With DFT (r2SCAN), we obtain for Ta₂NbS₆ (Cmcm, #63) a conventional cell volume of 739.4 Å³, a number of formula units Z of 4 and a volume per atom of 20.54 Å³.

Calculations on Ca₂LaInTe₄ (Cmmm, #65) with DFT (r2SCAN) yield a conventional cell volume (16 atoms) of 559.5 Å³.